- Hg3(BH4)2Te2 in C2: r2SCAN+rVV10 unit cell volume 939.0 Å³, number of formula units Z 4, volume per atom 15.65 Å³
- trigonal Mn6In2O9 in P-31m: DFT (r2SCAN) unit cell volume (Z = 1) 198.9 Å³
- monoclinic Ti4NbMoSi2 in Pm: PET-MAD-S 1.6 (machine-learned potential) unit cell volume 122.3 Å³, number of formula units Z 1
- hexagonal Lu3ScB8 in P6/mmm: PET-OMat-S (machine-learned potential) unit cell volume 131.9 Å³, number of atoms in the cell 12
- schiavinatoite (BNbO4): PET-OMAD-S (machine-learned potential) unit cell volume (Z = 4) 212.3 Å³
- ScCu2 in I4/mmm: optB86b-vdW unit cell volume 89.22 Å³, number of formula units Z 2, volume per atom 14.87 Å³
- tetragonal HgZn2SSe2 in I-4m2: PET-OMAD-S (machine-learned potential) unit cell volume 278.1 Å³, number of atoms in the cell 12
- La4Zn2In in R-3m: SG4 unit cell volume (hexagonal axes) 592.1 Å³, number of formula units Z 3, volume per atom 28.20 Å³
- Mg31NbC48 in Cm: r2SCANh unit cell volume (160 atoms) 1730 Å³, volume per atom 10.81 Å³
- monoclinic ordered In0.5Al0.5Se in C2/c: r2SCAN+rVV10 unit cell volume (16 atoms) 419.4 Å³
- monoclinic TiRu2Al5 in Cm: DFT (PBEsol) unit cell volume (Z = 2) 237.5 Å³, volume per atom 14.85 Å³
- cubic SbS in F-43m: r2SCAN+D3(BJ) unit cell volume (Z = 4) 250.7 Å³